First-principles data

K3TaO8 [I-42m, tetragonal]
functional: DFT (PBEsol)
conventional cell volume: 357.6 Å³
number of formula units Z: 2

WGe [P4/nmm, tetragonal]
functional: DFT-LDA
conventional cell volume: 59.36 Å³
number of atoms in the cell: 4
volume per atom: 14.84 Å³

V11Sb9O40 [P-1, triclinic]
functional: r2SCAN+U
conventional cell volume: 656.4 Å³
number of atoms in the cell: 60

TiSn3S3Se5 [Pm, monoclinic]
functional: r2SCAN+D3(BJ)
conventional cell volume: 292.2 Å³
number of formula units Z: 1
volume per atom: 24.35 Å³

TiNb4 [I4/m, tetragonal]
functional: HSE06 hybrid DFT
conventional cell volume: 176.7 Å³
number of formula units Z: 2

Sc3Y2InAl3N9 [P31m]
functional: DFT (PBEsol)
conventional cell volume (18 atoms): 199.1 Å³

Mg2CoNi3 [P6_3/mmc, hexagonal]
functional: r2SCAN meta-GGA
conventional cell volume (Z = 2): 155.0 Å³
volume per atom: 12.92 Å³

La12Ni6Zn [Im-3, cubic]
functional: r2SCAN meta-GGA
conventional cell volume: 1047 Å³
number of formula units Z: 2

TiTeSe [P3m1, trigonal]
functional: optB88-vdW
conventional cell volume (3 atoms): 77.06 Å³
volume per atom: 25.69 Å³

SnSiO4 [P-421m]
functional: r2SCAN meta-GGA
conventional cell volume: 117.8 Å³
number of formula units Z: 2

CaWO4 [I41/amd]
functional: PET-OMAD-S (machine-learned potential)
conventional cell volume: 358.3 Å³
number of formula units Z: 4
volume per atom: 14.93 Å³

InGaSe2 [P2_1/m, monoclinic]
functional: DFT (PBEsol)
remark: doubtful: it relaxed to a cell whose proportions differ from the given one's by over 8%
conventional cell volume: 234.4 Å³
number of formula units Z: 2

ErV2Ga4 [I4/mmm, tetragonal]
functional: DFT (PBE)
conventional cell volume (14 atoms): 228.3 Å³

Zr5Si4 [R-3m, rhombohedral]
functional: PET-OMAD-S (machine-learned potential)
conventional cell volume (hexagonal axes): 530.6 Å³
number of formula units Z: 3

CoSb3 [Im-3, cubic]
functional: r2SCAN meta-GGA
conventional cell volume (Z = 8): 742.7 Å³
volume per atom: 23.21 Å³

MgCd2Y4Ag [I4mm, tetragonal]
functional: PET-MAD-S 1.6 (machine-learned potential)
conventional cell volume: 825.2 Å³
number of atoms in the cell: 32
volume per atom: 25.79 Å³

C7H7NO [P2_1/c, monoclinic]
functional: r2SCAN+rVV10
conventional cell volume: 560.0 Å³
number of atoms in the cell: 64
volume per atom: 8.750 Å³

Hg2ZnS3 [P3m1, trigonal]
functional: DFT (PBE)
conventional cell volume (Z = 1): 147.7 Å³
volume per atom: 24.62 Å³

W9Tc11Zn3Si37 [P4, tetragonal]
functional: r2SCAN meta-GGA
conventional cell volume (Z = 1): 788.4 Å³
volume per atom: 13.14 Å³

CuZn2Te3 [Cmc2_1, orthorhombic]
functional: DFT (PBE)
conventional cell volume: 674.4 Å³
number of formula units Z: 4

Sr2NH [R-3m, rhombohedral]
functional: r2SCAN meta-GGA
conventional cell volume (hexagonal axes, Z = 3): 237.5 Å³

VMoO5 [P4/n, tetragonal]
functional: r2SCAN+U
conventional cell volume (14 atoms): 184.0 Å³

Ta4WN4Cl4 [P3m1, trigonal]
functional: vdW-DF-cx
conventional cell volume: 216.3 Å³
number of formula units Z: 1

Ba3Sb2P [P-62m]
functional: MACE-MPA-0 (machine-learned potential)
conventional cell volume: 479.2 Å³
number of atoms in the cell: 12

AlB2-type BaGa2
functional: MACE-MPA-0 (machine-learned potential)
conventional cell volume: 87.72 Å³
number of atoms in the cell: 3

SnPtO4 [Cmmm]
functional: r2SCAN meta-GGA
conventional cell volume (Z = 2): 138.9 Å³

TiWCAs [P6_3mc, hexagonal]
functional: HSE12+SOC
conventional cell volume (Z = 2): 103.4 Å³
volume per atom: 12.92 Å³

NbP [I4_1md, tetragonal]
functional: r2SCAN meta-GGA
conventional cell volume (8 atoms): 128.9 Å³

Ti3Pt4C2 [R-3m, rhombohedral]
functional: r2SCAN meta-GGA
conventional cell volume (hexagonal axes): 358.0 Å³
number of atoms in the cell: 27

Hg2Al [Cmmm]
functional: r2SCAN+D3(BJ)-ATM
conventional cell volume: 261.1 Å³
number of formula units Z: 4

KLiZnTe2 [C2/m, monoclinic]
functional: SevenNet-0 (machine-learned potential)
conventional cell volume (20 atoms): 611.5 Å³

PbZnTe2 [P-4m2]
functional: PET-OMat-S (machine-learned potential)
conventional cell volume: 152.9 Å³
number of atoms in the cell: 4